Simulation summary

Formula, Symmetry, Theory, Quadrupole coupling size (Zr) [MHz], Highest NQR line (Zr) [MHz]
ScZr, Pmmn, r²SCAN, 24.4, 6.96